Q: What does r²SCAN+U give for NpNaRb2Br6 (P2_1/c)?
A: The V_zz at the Rb nucleus is -1.26 ×10²¹ V/m², the quadrupole asymmetry parameter for rubidium is 0.18, the Rb quadrupolar coupling constant C_Q (absolute value) is 4.08 MHz, the maximum rubidium nuclear quadrupole resonance (NQR) frequency is 2.05 MHz, the V_zz at the Na nucleus is -0.142 ×10²¹ V/m² and the quadrupole asymmetry parameter for sodium is 0.98.

Q: What does r²SCAN give for a (010)-oriented Y5Si4 surface (P2_1/c) (a half layer of Y termination above 2 Si, Si, Si, Y, 3 Y, 3 Y, Y, Si, Si, 2 Si and 2 Y)?
A: The surface energy σ is 1.40 J m-2.

Task: estimate the r²SCAN+rVV10 result for VTi2TeSe4 (P-1).
Answer: highest magnetic moment on any atom 2.36 Bohr magnetons, saturation magnetization 0.00 T, absolute spin polarisation at the Fermi level 0.00 % and energy by which FM order is favored over the best competing order -13 meV per magnetic atom

Q: What does r²SCAN give for Au12Ag3Sb (P4/mmm)?
A: The formation energy is -0.01 eV per atom.

Q: What does r²SCAN+U give for mullite-type Mn2YO5?
A: The net magnetic moment μ is 0.00 μB per atom.

Task: estimate the r²SCAN result for wurtzite BeS (P6_3mc).
Answer: average energy of the polar longitudinal-optic modes 83 meV

Q: What does HSE give for a B-on-Sn substitution (BSn) in half-Heusler SnNiZr (F-43m)?
A: The transition level ε(0/-) measured from the VBM is 0.03 eV and the transition level ε(0/-) measured down from the CBM is 0.55 eV.

Task: estimate the r²SCAN result for Cu2ZnSnS4 (I-4).
Answer: F_vib(50 K) 36 meV per atom, F_vib(100 K) 32 meV per atom, F_vib(200 K) 14 meV per atom, F_vib(298 K) -14 meV per atom, F_vib(600 K) -141 meV per atom and F_vib(1000 K) -370 meV per atom

Task: estimate the r²SCAN result for Al5C3N (P6_3/mmc) (temperature: 300 K).
Answer: κ_L ∥ a (within one 100 nm grain) 12 W/mK, lattice thermal conductivity along the b axis within a single 100 nm grain 12 W/mK and lattice contribution to the thermal conductivity along c within one grain of size 100 nm 8.9 W/mK

Task: estimate the r²SCAN result for Cu2PtPdSc4 (R-3m).
Answer: V_zz at the Pd nucleus -0.30 ×10²¹ V/m², quadrupole asymmetry parameter for palladium 0.00, Pd quadrupolar coupling constant C_Q (absolute value) 4.83 MHz, maximum palladium nuclear quadrupole resonance (NQR) frequency 1.45 MHz, V_zz at the Cu nucleus -0.07 ×10²¹ V/m² and quadrupole asymmetry parameter for copper 0.00

Task: estimate the r²SCAN result for CuMgCr4Se8 (F-43m).
Answer: formation energy -0.85 eV per atom

Q: What does r²SCAN give for Cu2Ir2La3Si4 (Immm)?
A: The calculated band-gap energy is 0.00 eV.

Task: estimate the GGA-PBEsol result for ordered Cs0.5Rb0.5LaO2 (P-6m2) (under biaxial strain of +3% in the (0001) plane, other dimensions fixed).
Answer: static k value 26.5

Task: estimate the r²SCAN result for the (21-32) surface of Sr2CaO3 (P-3m1) (ending in Sr2CaO3 over Sr2CaO3).
Answer: outward displacement of the outermost Sr atoms relative to the slab centre 0.02 Å and outward displacement of the outermost Ca atoms relative to the slab centre -0.27 Å

Task: estimate the r²SCAN result for Cu6MnTaSe8 (F-43m).
Answer: Mn quadrupolar coupling constant C_Q (absolute value) 0.157 MHz, maximum manganese nuclear quadrupole resonance (NQR) frequency 0.047 MHz, V_zz at the Ta nucleus -0.031 ×10²¹ V/m², quadrupole asymmetry parameter for tantalum 0.00, Ta quadrupolar coupling constant C_Q (absolute value) 2.38 MHz and maximum tantalum nuclear quadrupole resonance (NQR) frequency 0.509 MHz

Task: estimate the r²SCAN+rVV10 result for C4H5BrClN3 (P-1) (+4.5% (001) biaxial strain).
Answer: E_strained − E_unstrained 2.628 meV per atom and ⟨σ_∥⟩ (tension positive) 0.633 GPa